DFT results

Calculations on Ti4Pd4Au (I4/mmm) with DFT-r2SCAN yield a minimum Pd–Pd interatomic distance of 2.76 Å and a nearest-neighbour bond length d(Ti–Au) of 2.77 Å. Calculations on Ca2Cu4Zn3Ga (P-4m2, tetragonal) with DFT-r2SCAN yield a nearest-neighbour bond length d(Cu–Zn) of 2.42 Å, a nearest-neighbour bond length d(Cu–Ga) of 2.47 Å and a nearest-neighbour bond length d(Ca–Cu) of 3.17 Å. With DFT-r2SCAN, we obtain for Ca2MgPd4Sn3 (P-4m2, tetragonal) a nearest-neighbour bond length d(Pd–Sn) of 2.60 Å, a nearest-neighbour bond length d(Mg–Pd) of 2.68 Å and a nearest-neighbour bond length d(Ca–Sn) of 3.38 Å. With r2SCAN+rVV10, we obtain for C4H6AgN3O5 (Pnma) a nearest-neighbour bond length d(N–H) of 1.02 Å, a nearest-neighbour bond length d(C–H) of 1.09 Å, a nearest-neighbour bond length d(C–O) of 1.25 Å, a nearest-neighbour bond length d(O–N) of 1.25 Å and a nearest-neighbour bond length d(Ag–O) of 2.34 Å. Calculations on Sc2Rh3In (P4/mmm, tetragonal) with DFT-r2SCAN yield a nearest-neighbour bond length d(Sc–Rh) of 2.76 Å and a nearest-neighbour bond length d(Rh–In) of 2.79 Å. With DFT-r2SCAN, we obtain for FeRh5Ga6 (Immm, orthorhombic) a nearest-neighbour bond length d(Fe–Ga) of 2.53 Å and a nearest-neighbour bond length d(Rh–Ga) of 2.57 Å. Calculations on Y2Rh3Ge (P6_3/mmc, hexagonal) with DFT-r2SCAN yield a nearest-neighbour bond length d(Rh–Ge) of 2.57 Å and a nearest-neighbour bond length d(Y–Rh) of 2.94 Å. With r2SCAN+U, we obtain for Ni3(P2O7)2 (P1, triclinic) a nearest-neighbour bond length d(P–O) of 1.49 Å and a nearest-neighbour bond length d(Ni–O) of 1.89 Å. With r2SCAN+rVV10, we obtain for Cs2MnSnSe4 (Fddd, orthorhombic) a nearest-neighbour bond length d(Sn–Se) of 2.53 Å, a nearest-neighbour bond length d(Mn–Se) of 2.56 Å and a nearest-neighbour bond length d(Cs–Se) of 3.71 Å. Calculations on La7Fe2Zn (P4/mbm, tetragonal) with DFT-r2SCAN yield a nearest-neighbour bond length d(La–Fe) of 2.95 Å and a nearest-neighbour bond length d(La–Zn) of 3.32 Å. With DFT-r2SCAN, we obtain for CeFe2SiC (Cmcm) a nearest-neighbour bond length d(Fe–C) of 1.86 Å, a nearest-neighbour bond length d(Fe–Si) of 2.41 Å and a nearest-neighbour bond length d(Ce–C) of 2.61 Å. Calculations on BaPt(CN)4·4H2O (C2/c) with r2SCAN+rVV10 yield a nearest-neighbour bond length d(O–H) of 0.97 Å, a nearest-neighbour bond length d(C–N) of 1.16 Å, a nearest-neighbour bond length d(Pt–C) of 1.97 Å and a nearest-neighbour bond length d(Ba–O) of 2.83 Å.